Pd4Se5S3 [R3, rhombohedral] | DFT (r2SCAN) | unit-cell volume (hexagonal axes): 690.1 Å³ | number of formula units Z: 3
Bi3Au2Ba2 [C2/m, monoclinic] | r2SCAN+rVV10 | unit-cell volume: 427.4 Å³ | number of atoms in the cell: 14 | volume per atom: 30.53 Å³
ZnCd3Ge2Te4Se2 [R3m, rhombohedral] | r2SCAN+rVV10 | unit-cell volume (hexagonal axes, 36 atoms): 1043 Å³
orthorhombic Cu2BaSe2 | DFT (PBE) | unit-cell volume (20 atoms): 441.6 Å³
Pt3Mg5 [I4/mcm, tetragonal] | DFT (r2SCAN) | unit-cell volume (32 atoms): 556.5 Å³
NiBaGe2 [R-3m, rhombohedral] | DFT (r2SCAN) | unit-cell volume (hexagonal axes): 264.4 Å³ | number of atoms in the cell: 12
Ni3IrGeSi3 [R3, rhombohedral] | DFT (PBEsol) | unit-cell volume (hexagonal axes): 289.4 Å³ | number of formula units Z: 3
gamma-Ni | CHGNet 0.3.0 (machine-learned potential) | unit-cell volume (4 atoms): 43.00 Å³ | volume per atom: 10.75 Å³
cubic perovskite VPbO3 | AM05+U | unit-cell volume (5 atoms): 58.42 Å³ | volume per atom: 11.68 Å³
PdAg2Sn4 [R-3m] | BEEF-vdW | unit-cell volume (hexagonal axes, Z = 3): 522.8 Å³
paraelectric NbLiO3 | PBE+rVV10L | unit-cell volume (hexagonal axes): 329.1 Å³ | number of formula units Z: 6 | volume per atom: 10.97 Å³
Pd [Fm-3m] | SG4 | unit-cell volume (4 atoms): 58.12 Å³